Computed values

We ran DFT-r2SCAN on Al2Cd2Cu3GaSe2Te8Zn2 (space group C2) and found that its volume of the conventional unit cell is 1115 Å³ and its number of formula units Z is 2.
When AgBiNi2Pd4 (space group P4/mmm) is calculated with PET-OMat-S (machine-learned potential), the unit cell volume is 125.1 Å³ and the number of atoms in the cell is 8.
We ran optB88-vdW on Ga2La (space group P6/mmm) and found that its volume of the conventional unit cell (3 atoms) is 71.79 Å³.
When Cr2CuPt3 (space group P4/mmm) is calculated with DFT-PBEsol, the cell volume V (Z = 1) is 78.97 Å³.
We ran DFT-PBEsol on Li2AuIn (space group F-43m) and found that its cell volume (Z = 4) is 266.2 Å³ and its volume per atom is 16.64 Å³.
When ZrWC2 (space group P-6m2) is calculated with PET-OMat-S (machine-learned potential), the conventional cell volume is 45.94 Å³ and the number of formula units Z is 1.
When CaY2Ag2O5 (space group P3m1) is calculated with DFT-r2SCAN, the unit cell volume is 161.0 Å³ and the number of formula units Z is 1.
We ran DFT-PBEsol on AlO6Pb2Ta (space group Fm-3m) and found that its unit cell volume (Z = 4) is 480.1 Å³.
When Co2Si2Y (space group I4/mmm) is calculated with DFT-r2SCAN, the cell volume V is 144.3 Å³ and the number of atoms in the cell is 10.
We ran SevenNet-l3i5 (machine-learned potential) on BrClF4K6 (space group C2/m) and found that its unit cell volume is 621.2 Å³, its number of atoms in the cell is 24 and its volume per atom is 25.88 Å³.
We ran DFT-PBEsol on tungsten(VI) oxide (space group R-3c) and found that its unit cell volume (hexagonal axes, Z = 6) is 330.8 Å³.
We ran DFT-r2SCAN on Al15BCo16 (space group Cmmm) and found that its unit cell volume (64 atoms) is 712.3 Å³.
We ran r2SCAN+rVV10 on Ag4Sr3Te (space group R-3m) and found that its cell volume (hexagonal axes) is 1386 Å³ and its number of atoms in the cell is 48.
When SnTi3 (space group Cmcm) is calculated with DFT-r2SCAN, the volume of the unit cell (16 atoms) is 284.8 Å³.
We ran DFT-r2SCAN on Al4AsP2Sb (space group Pm) and found that its unit cell volume is 185.3 Å³ and its number of formula units Z is 1.
When AsGaIn3Sb3 (space group Pmm2) is calculated with PET-MAD-S 1.6 (machine-learned potential), the cell volume is 253.7 Å³ and the number of formula units Z is 1.